Computed values

We ran r2SCAN+U+rVV10 on PaTiI6 (space group P-31m) and found that its isochoric specific heat capacity (298 K) is 0.188 J g⁻¹ K⁻¹.

When YSbF8 (space group P21/m) is calculated with r2SCAN meta-GGA, the isochoric specific heat capacity (298 K) is 0.562 J g⁻¹ K⁻¹.

We ran r2SCAN meta-GGA on alpha-magnesium sesquicarbide and found that its isochoric specific heat capacity (298 K) is 0.981 J g⁻¹ K⁻¹.

When tetragonal BaPb2IF5 (space group No. 129) is calculated with r2SCAN meta-GGA, the isochoric specific heat capacity (298 K) is 0.272 J g⁻¹ K⁻¹.

We ran r2SCAN+rVV10 on K3SbSe3 (space group P213) and found that its isochoric specific heat capacity (298 K) is 0.356 J g⁻¹ K⁻¹.

When monoclinic BaAl4Se7 (space group No. 7) is calculated with r2SCAN+rVV10, the isochoric specific heat capacity (298 K) is 0.340 J g⁻¹ K⁻¹.

When orthorhombic BaCoOS (space group No. 63) is calculated with r2SCAN meta-GGA, the isochoric specific heat capacity (298 K) is 0.368 J g⁻¹ K⁻¹.

When orthorhombic Sr2BiAlS5 (space group No. 36) is calculated with r2SCAN meta-GGA, the isochoric specific heat capacity (298 K) is 0.361 J g⁻¹ K⁻¹.